Calculated properties

crystal, symmetry, method, remark, total magnetic moment [μB per formula unit]
Fe-Cu compound Fe3Cu, Cmcm, BEEF-vdW, another spin order may be lower, 7.40
LiNi(PO4)F, P-1, r2SCAN, -, 0.00
strontium magnesium germanide (SrMgGe), Pnma, r2SCAN, -, 0.00
Ta-Mn-Al compound Ta6Mn4Al5, P42/mnm, PBE, another spin order may be lower, 6.63
AlOBr, Pca21, r²SCAN+rVV10, -, 0.00
Rb2MnSb4O12, C2/m, r2SCAN, the magnetic order is undecided, 0.00
bismuth manganese oxide (BiMn2O6), P-31m, r2SCAN, -, 5.25
BaCa3Cu, Pm-3m, r2SCAN, -, 0.2
cesium vanadium iodide (CsVI3), P63/mmc, PBEsol, not the ground state, 3.0
Ba2Cu2CoO2Se2, I4/mmm, rVV10, another spin order may be lower, 2.04
aluminum niobium oxide (Al3NbO6), P1, r2SCAN, -, 0.00
TiMoCu4Ag2, P-4m2, HSE06, another spin order may be lower, 6.13
Mn-Ni-Sn compound MnNiSn, P63/mmc, r2SCAN, another spin order may be lower, 3.93
copper tin zinc oxide (CuSn2ZnO4), P4/nmm, PBE+D3(BJ), doubtful, 0.30
niobium oxide (Nb2O5), C2, r2SCAN, -, 0.00
Cr-Fe-Co compound Cr3FeCo4, I4/mmm, AM05, doubtful, 0.00
yttrium aluminum chloride (YAl3Cl12), P3112, r²SCAN+rVV10, -, 0.00
Hf-Rh-Ir compound HfRhIr2, P4/mmm, r2SCAN, -, 0.00
Cu2CdSiTeSe3, Cm, HSE06, -, 0.00
vanadium sulfide (V5S8), C2/m, PBEsol, other calculations of this phase find no net moment, 1.49
BHS, Pnnm, HSE06+D3, -, 0.00
La2Th2CN3, R-3m, r2SCAN, -, 0.00
Ba-Rh-Bi compound BaRh6Bi4, P-6m2, r2SCAN, -, 0.00
Mg5TeSe4, Immm, r2SCAN, -, 0.00
lithium magnesium hafnium silicide (LiMgHf2Si2), P-4m2, PBE, -, 0.00
holmium erbium osmium boride (HoErOs2B4), P21/m, r²SCAN+rVV10, 4f moments left out, 0.00
CsGaSCl2, Pnma, HSE06, -, 0.00
HfOCl2F, P42/mmc, r2SCAN, -, 1.0
La10O10TeSe4, P-3m1, r2SCAN, -, 0.00
strontium ruthenium nickel oxide (SrRuNiO6), P312, SCAN+rVV10, -, 2.00
Cd3AsI3, Pnma, r²SCAN+rVV10, -, 0.00
MoMnN, F222, PBE, another spin order may be lower, 2.05